monoclinic Mn$_{2}$Ga$_{4}$O$_{9}$ [C2/c] by r2SCAN+U => enthalpy of formation -2.07 eV atom⁻¹